Calculations on a V(Hg) center in ordered Mg0.5Hg0.5SiP2 (I-4) (at the chemical potential limit most favorable to the defect) with r2SCAN with HSE06 band edges (remark: further charges may be stable) yield an E_form (EF at midgap) of 1.72 eV. Calculations on ordered AgInSe0.5S0.5Te (R3m) (superlattice with 2/2 periodicity) with DFT (PBEsol) yield a calculated bandgap energy of 0.0 eV. Calculations on IrBiSb (P21/c) with r2SCAN shifted to the HSE06 gap + SOC yield a calculated E_onset − Eg of 0.43 eV, a lowest photon energy with direct absorption coefficient α_dir ≥ 10 μm⁻¹ of 0.99 eV, a direct optical absorption coefficient α at λ = 589 nm of 45 per μm and a η_max of an ideal 0.5 μm thick solar cell (direct transitions only) of 2.6 %. Calculations on a Na(Cu) center in NaCuZrS3 (Cmcm) (at the chemical potential limit most favorable to the defect) with r2SCAN with HSE06 band edges yield an energy of formation for net charge +2 with the electron chemical potential at the VBM of 3.08 eV and an energy of formation for net charge 0 with the electron chemical potential at the VBM of 2.09 eV. With vdW-DF-cx, we obtain for wakefieldite-(Nd) (NdVO4) a ΔHf of -3.1 eV/atom. With r2SCAN meta-GGA, we obtain for Mn2AlSi (Pmmm) a shear modulus of 84.3 GPa, a Young modulus of 203 GPa, a Poisson ratio (ν) of 0.21, a theoretical density of 5.28 g/cm³, a B of 114 GPa and a Ranganathan–Ostoja-Starzewski anisotropy index of 0.65. In the lab, Nb2O5 (orthorhombic, Pbam) shows a band gap of 3.5 eV. In the lab, Nb2O5 (phase not stated) shows a density of 4.568 g/cm³ (single crystal, specific gravity, crystals from hydrosulphate fusion). Calculations on R-Nb2O5 (C2/m) with r2SCAN0 yield a calculated Eg^dir of 5.64 eV, a theoretical density of 4.59 g/cm³ and a signed distance to the hull of all other phases (positive above) of -84 meV atom⁻¹. Calculations on BaLa2Ag3 (P4/mmm) with r2SCAN meta-GGA yield an Im ε_inter at ħω = 3 eV of 8.3 and an Im ε_inter at ħω = 5 eV of 5.7. With HSE06 with spin-orbit coupling where it matters, at 300 K, we obtain for MgSiAsP (I212121) a HSE06 hole DOS mass of 0.42 m_e. Calculations on Ca2SeS (R-3m) (at 600 K) with r2SCAN meta-GGA yield a phonon thermal conductivity in the a direction inside one 100 nm grain of 3.7 W/m-K, a grain-interior phonon thermal conductivity parallel to b at 100 nm grain size of 3.7 W/m-K and an intragranular κ_lat along the c axis (grain size 100 nm) of 3.4 W/m-K. Calculations on TiRuSi (Pnma) with r2SCAN meta-GGA yield a bulk elastic modulus of 202 GPa. Calculations on Hf3TaN (Pm-3m) with HSE06 hybrid DFT yield a Voigt-Reuss-Hill Poisson ratio ν_VRH of 0.250, a longitudinal sound speed in the polycrystalline material of 4.781 km s⁻¹, a polycrystalline shear wave velocity of 2.761 km s⁻¹ and a Debye temperature (elastic) of 350.5 K. Calculations on YCu2Sn (P63/mmc) with r2SCAN meta-GGA yield an occupation n_5p per Sn atom of 3.3 and an occupied Sn 5p band center relative to the Fermi level of -2.73 eV. With r2SCAN + SOC, we obtain for LaGaI4 (C2/m) a spin-splitting energy ΔE (VB) of 0.00 meV, a valence-band spin-splitting strength αv of 0.00 eV Å, a magnitude of the conduction-band spin splitting of 0.00 meV and a spin-splitting strength α in the conduction band of 0.00 eV Å. With r2SCAN meta-GGA, we obtain for a La(Cu)^{0} center (4-fold site) in LaCu7O12 (Im-3) (40-atom host supercell) an average displacement of first-nearest-neighbor atoms away from the defect site of 0.386 Å and a maximum atomic displacement in the host lattice of 0.389 Å. With r2SCAN+rVV10, we obtain for AgRhBr4 (C2/m) an electron effective mass parallel to the layers of 1.1 m_e, a density-of-states mass of conduction electrons of 4.7 m_e, an effective density of states in the conduction band at room temperature of 2.5e+20 cm^-3, an energy offset of the second conduction band from the first of 0.36 eV, a hole effective mass mh* of 1.1 m_e and an in-plane hole effective mass of 0.79 m_e. Calculations on Cu4AgAl3 (Pmma) with r2SCAN meta-GGA yield an unscreened intraband plasma energy of 6.28 eV, a lowest unscreened intraband plasma energy over electric-field directions of 5.46 eV, a lowest plasmon energy of 15.54 eV, a negative of the ratio of the real to the imaginary part of the permittivity at 633 nm of 0.10, a solar absorptance αs (opaque) of 30 % and a luminous transmittance of a 10 nm thick film of 19 %. Calculations on GdFe2Ge2 (I4/mmm) with r2SCAN meta-GGA yield an occupation n_4s per Ge atom of 1.4, an occupied Ge 4s band center relative to the Fermi level of -9.32 eV, an occupation n_4p per Ge atom of 3.2 and an occupied Ge 4p band center relative to the Fermi level of -3.30 eV. With r2SCAN+U and HSE06, we obtain for V5O12 (C2) a high-frequency dielectric constant of 4.29, an ionic part of the relative permittivity of 11.5, a refraction index of 2.07, a birefringence of 0.190, a sub-gap reflectivity R of 0.122 and a high-frequency polarizability α∞ of 29.6 Å³ per formula unit. Calculations on Pt6AuZn (P4/mmm) with r2SCAN meta-GGA yield an Im ε_inter at ħω = 3 eV of 11 and an Im ε_inter at ħω = 5 eV of 4.9. Calculations on Ag5Zn6 (Immm) with r2SCAN meta-GGA yield an optical reflectivity R at 450 nm of 70 %, an optical reflectivity R at 550 nm of 67 %, an optical reflectivity R at 633 nm of 78 % and an optical reflectivity R at 650 nm of 79 %. Calculations on Li4Be3(PO4)3Br sodalite with r2SCAN meta-GGA (remark: signs depend on the cell's orientation) yield an ionic Pockels tensor component r41^ion of -0.03 pm/V. In the lab, unstrained Ti2Rh (phase not stated) shows a band gap of 0 eV (a metal, no gap). Calculations on Ti2Rh (I4/mmm) (ε_[001] = -3%, uniaxial) with BLYP yield a calculated bandgap energy of 0.0 eV. Calculations on TiSn2SSe5 (P3m1) with DFT-LDA yield a calculated bandgap energy of 0.0 eV. With N12, we obtain for ordered Mg0.5Hg0.25Zn0.25Te (Pmm2) (remark: doubtful) an ε(0) of 12. With r2SCAN meta-GGA, we obtain for TiIrGe (P-6m2) (ε_[0001] = -0.75%, uniaxial) a frequency of the lowest Γ-point optical mode (negative values denote imaginary frequencies) of 113.5 cm^-1. Calculations on Tl2TcI2Br4 (C2/m) with r2SCAN+rVV10 shifted to the HSE06 gap yield a refractive index nc at 589 nm of 2.87, a refractive index at 589 nm normal to the bc plane of 2.90 and a RI at 589 nm (along b) of 3.01. With MACE-MPA-0 (machine-learned potential), we obtain for Ca3Sc2ZrO9 (P-3m1) (remark: without LO-TO splitting) an ω_max(Γ) of 752 cm^-1. Calculations on Ta7W (R-3m) with revTPSS yield a DOS within ~0.2 eV of EF of 1.162 states/eV per atom. Calculations on YTiSi2O7 (C2) with HSE06 hybrid DFT yield a maximum absolute site-projected moment within Ti spheres of 0.72 μ_B. With HSE06+D3, we obtain for a 2D slab of ordered Hf0.75Ti0.25S0.5Se1.5 (C2) (thickness 1 layer) a cleavage energy of 0.3 J/m². Calculations on Sr2YFe3O8 (P4/mmm) (T/K = 300) with r2SCAN+U yield a cubic anharmonic force as a percentage of the harmonic force at classical thermal displacements of 15, a four-phonon scattering as a percentage of all scattering of heat-carrying phonons of 10 and a Wigner coherence term as a percentage of total κL of 15.